DFT results

Calculations on In₂AlMg in F222, No. 22 with r2SCAN+rVV10+SOC yield a volume of the unit cell of 345.9 Å³, a number of atoms in the cell of 16 and a volume per atom of 21.62 Å³.

Calculations on Ga₂InN₂As in Cm, No. 8 with HSE12 yield a volume of the unit cell of 189.3 Å³, a number of atoms in the cell of 12 and a volume per atom of 15.78 Å³.

With DFT (PBEsol), we obtain for GaHg₂NaS₄ in I-42m, No. 121 a volume of the unit cell of 385.8 Å³ and a number of formula units Z of 2.

Calculations on AlPdHf₄ in I422, No. 97 with HSE06 hybrid DFT yield a volume of the unit cell of 240.2 Å³ and a number of atoms in the cell of 12.

With r2SCAN meta-GGA, we obtain for CuRhAs in P4/nmm, No. 129 a volume of the unit cell of 83.76 Å³ and a number of formula units Z of 2.

With DFT-LDA, we obtain for TaTiC₂ in P2/m, No. 10 a volume of the unit cell of 123.1 Å³, a number of formula units Z of 3 and a volume per atom of 10.26 Å³.

Calculations on Ni₂PtTa in I4/mmm, No. 139 with HSE06 hybrid DFT yield a volume of the unit cell of 105.8 Å³ and a number of formula units Z of 2.

Calculations on KZn4(BO3)3 in P2/c with rev-vdW-DF2 yield a volume of the unit cell (Z = 2) of 433.2 Å³.

Calculations on WN in Pm-3m, No. 221 with PET-OMat-S (machine-learned potential) yield a volume of the unit cell (Z = 3) of 70.16 Å³.

With r2SCAN meta-GGA, we obtain for Mg2PbGeAs4 in I-4 a volume of the unit cell of 430.1 Å³ and a number of atoms in the cell of 16.

Calculations on Zn₅S₃Se₂ in R3m, No. 160 with DFT (PBEsol) yield a volume of the unit cell (hexagonal axes) of 614.4 Å³ and a number of atoms in the cell of 30.

Calculations on cubic perovskite TiSnO₃ with DFT (PBE) yield a volume of the unit cell of 61.50 Å³ and a number of atoms in the cell of 5.

With PET-OMAD-S (machine-learned potential), we obtain for AgPO₃ in C2/m, No. 12 a volume of the unit cell (Z = 4) of 218.1 Å³.

With DFT (PBEsol), we obtain for Re₂VTi in Fm-3m, No. 225 a volume of the unit cell (16 atoms) of 225.3 Å³.

With TPSS, we obtain for AlLaSe₂ in P2₁/m, No. 11 a volume of the unit cell of 194.7 Å³, a number of formula units Z of 2 and a volume per atom of 24.33 Å³.

Calculations on Ga₂Se₃ in Cm, No. 8 with Hartree-Fock yield a volume of the unit cell (Z = 4) of 619.4 Å³ and a volume per atom of 30.97 Å³.

Calculations on Mo5CoPd3Pt in Pmm2 with MACE-MPA-0 (machine-learned potential) yield a volume of the unit cell (Z = 1) of 148.8 Å³ and a volume per atom of 14.88 Å³.

With r2SCAN meta-GGA, we obtain for AlTiIr₂ in I4/mmm, No. 139 a volume of the unit cell of 114.5 Å³, a number of atoms in the cell of 8 and a volume per atom of 14.31 Å³.

Calculations on anatase (TiO₂) with rev-vdW-DF2 yield a volume of the unit cell (Z = 4) of 138.1 Å³.

With HSE06 hybrid DFT, we obtain for C₇Si in R3m, No. 160 a volume of the unit cell (hexagonal axes, 24 atoms) of 161.2 Å³.

With DFT-LDA, we obtain for AlAg in P6₃/mmc, No. 194 a volume of the unit cell (4 atoms) of 63.05 Å³.

Calculations on MgIn2 in I4/mmm with r2SCAN meta-GGA yield a volume of the unit cell of 143.4 Å³ and a number of atoms in the cell of 6.

With HSE06 hybrid DFT, we obtain for HfNa₃F₇ in Fmm2, No. 42 a volume of the unit cell (Z = 4) of 612.5 Å³.

Calculations on C₂H₆Hg in P2₁/c, No. 14 with r2SCAN+D3(BJ) yield a volume of the unit cell of 377.5 Å³ and a number of formula units Z of 4.